Cd4AsPAt2 in I-4 was studied in SCAN, where its conventional cell volume equals 538.5 Å³ and its number of formula units Z equals 2. Within DFT (r2SCAN), Ho3TlN in Pm-3m is found to have a conventional cell volume (Z = 1) of 107.6 Å³. Rb2PdF3Cl in Amm2 was studied in SevenNet-l3i5 (machine-learned potential), where its conventional cell volume (14 atoms) equals 344.4 Å³ and its volume per atom equals 24.60 Å³. ordered In1.5Al0.5NP in Cm was studied in DFT (r2SCAN), where its conventional cell volume equals 299.2 Å³, its number of atoms in the cell equals 16 and its volume per atom equals 18.70 Å³. Au2Ga2P2SbAs in P2 was studied in DFT (LDA), where its conventional cell volume (8 atoms) equals 175.8 Å³. Within r2SCAN+rVV10, Ru2Cu3 in R-3m is found to have a conventional cell volume (hexagonal axes, Z = 3) of 186.9 Å³ and a volume per atom of 12.46 Å³. MgSiO2(OH)2 in Pm was studied in r2SCAN+D3, where its conventional cell volume equals 60.80 Å³ and its number of atoms in the cell equals 8. TaCo4Al3 in I4/mmm was studied in PET-OMat-S (machine-learned potential), where its conventional cell volume equals 198.9 Å³ and its number of atoms in the cell equals 16. ScAl2N3 in P3m1 was studied in PET-OMAD-S (machine-learned potential), where its conventional cell volume equals 70.12 Å³ and its number of atoms in the cell equals 6. Within HSE06+D3, GaAlSe3 in Cmc2_1 is found to have a conventional cell volume (Z = 4) of 461.2 Å³. Within hybrid DFT (HSE06), LaSnSbS6 in P312 is found to have a conventional cell volume of 227.8 Å³ and a number of atoms in the cell of 9. tungstia in I4mm was studied in r2SCAN+D4, where its conventional cell volume (8 atoms) equals 129.2 Å³. Sr3SiO in Pnma was studied in DFT (r2SCAN), where its conventional cell volume (Z = 4) equals 513.2 Å³. natisite-type Li2TiGeO5 was studied in DFT (r2SCAN), where its conventional cell volume (18 atoms) equals 193.1 Å³. Within DFT-PBE, MnFe2Co4Ni5 in Pmm2 is found to have a conventional cell volume of 134.0 Å³, a number of atoms in the cell of 12 and a volume per atom of 11.16 Å³. niobium monoselenide in P6_3/mmc was studied in hybrid DFT (HSE06), where its conventional cell volume (4 atoms) equals 69.55 Å³.